K₆OCl₄ (space group R-3c, rhombohedral)
functional: r2SCAN+rVV10
average net Bader charge per K atom: 0.82 e
average net Bader charge per O atom: -1.50 e
average net Bader charge per Cl atom: -0.85 e